Ti4IrZn3 (P4/mmm), on the lattice of Sc4IrZn3 by PBEsol+DMFT => γ 21.176 mJ/(mol K²)
rhombohedral PtPd3Ba8 (R-3m, rhombohedral) by r2SCAN+rVV10 => ΔE_hull 3 meV per atom, cohesive energy per atom 3.59 eV/atom, DOS at E_F 0.43 per eV per atom, unenhanced Sommerfeld coefficient γ 12.2 mJ/(mol K²), density 5.01 g/cm3, E_form (SOC) -0.466 eV/atom
TiNbZn2 (P4/mmm) by r2SCAN meta-GGA => ΔE_hull 31 meV per atom, cohesive energy per atom 3.71 eV/atom, DOS at E_F 0.59 per eV per atom, unenhanced Sommerfeld coefficient γ 5.56 mJ/(mol K²), density 7.28 g/cm3
CuClI (C2/m), sheet, 2 layers by PBEsol+DMFT => γ 4.173 mJ/(mol K²)
rhombohedral niobium gallium carbide (Nb2GaC) (R-3m, rhombohedral) by r2SCAN meta-GGA => ΔE_hull 87 meV per atom, cohesive energy per atom 6.35 eV/atom, DOS at E_F 0.44 per eV per atom, unenhanced Sommerfeld coefficient γ 4.16 mJ/(mol K²), density 7.61 g/cm3; vs lab value: Nb2GaC (P63/mmc): density 7.73 g/cm³ (theoretical density from lattice parameters)
tetragonal InCoSc2C (P4/mmm, tetragonal) by r2SCAN meta-GGA => ΔE_hull 83 meV per atom, cohesive energy per atom 5.03 eV/atom, DOS at E_F 0.48 per eV per atom, unenhanced Sommerfeld coefficient γ 5.70 mJ/(mol K²), density 5.67 g/cm3
tetragonal MnNiTeO6 (P4_2nm, tetragonal) by r2SCAN+U => vibrational contribution to the entropy at 50 K 3.6 J/(mol K), vibrational contribution to the entropy at 100 K 23.4 J/(mol K), vibrational contribution to the entropy at 200 K 81.0 J/(mol K), vibrational contribution to the entropy at 298 K 136.8 J/(mol K), vibrational contribution to the entropy at 600 K 267.3 J/(mol K), vibrational contribution to the entropy at 1000 K 375.3 J/(mol K)
rhombohedral TiInSe2 (R3m, rhombohedral) by r2SCAN meta-GGA => ΔE_hull 61 meV per atom, cohesive energy per atom 4.00 eV/atom, DOS at E_F 0.58 per eV per atom, unenhanced Sommerfeld coefficient γ 5.44 mJ/(mol K²), density 5.69 g/cm3
rhombohedral Pu3PaK4Te8 (R-3m, rhombohedral) by r2SCAN+rVV10 => ΔE_hull 0.0 meV per atom, cohesive energy per atom 4.01 eV/atom, DOS at E_F 0.71 per eV per atom, unenhanced Sommerfeld coefficient γ 26.6 mJ/(mol K²), density 6.05 g/cm3, E_form (SOC) -1.374 eV/atom
ScSi4B18C (C2/m) by r2SCAN meta-GGA => constant-volume heat capacity at 50 K 14 J/(mol K), constant-volume heat capacity at 100 K 58 J/(mol K), constant-volume heat capacity at 200 K 180 J/(mol K), constant-volume heat capacity at 298 K 302 J/(mol K), constant-volume heat capacity at 600 K 487 J/(mol K), constant-volume heat capacity at 1000 K 554 J/(mol K)
trigonal NiGe4 (P3_121, trigonal) by PBEsol+DMFT => γ 3.130 mJ/(mol K²)
orthorhombic Be7Rh5 (Immm, orthorhombic) by r2SCAN meta-GGA => ΔE_hull 1 meV per atom, cohesive energy per atom 5.12 eV/atom, DOS at E_F 0.22 per eV per atom, unenhanced Sommerfeld coefficient γ 6.4 mJ/(mol K²), density 7.82 g/cm3
Pt3Sb2 by r2SCAN meta-GGA => reaction volume change ΔV/V_0 (elements → compound) -11.5 %, ΔH_f -183.0 kJ/mol, energy relative to competing phases -17.5 kJ/mol, E-modulus 73.8 GPa, B 149 GPa, shear modulus 26 GPa
trigonal CdCu2Cs3Br9 (P-3m1, trigonal) by r2SCAN+rVV10 => ΔE_hull 35 meV per atom, cohesive energy per atom 2.89 eV/atom, DOS at E_F 0.24 per eV per atom, unenhanced Sommerfeld coefficient γ 8.4 mJ/(mol K²), density 5.13 g/cm3
delta-molybdenum mononitride (MoN) (P6_3mc, hexagonal) by PBEsol+DMFT => γ 1.846 mJ/(mol K²)
orthorhombic dicalcium ruthenate (Ca2RuO4) (Pbca, orthorhombic) by r2SCAN meta-GGA => vibrational contribution to the entropy at 50 K 6.3 J/(mol K), vibrational contribution to the entropy at 100 K 28.7 J/(mol K), vibrational contribution to the entropy at 200 K 86.1 J/(mol K), vibrational contribution to the entropy at 298 K 135.8 J/(mol K), vibrational contribution to the entropy at 600 K 243.6 J/(mol K), vibrational contribution to the entropy at 1000 K 329.0 J/(mol K)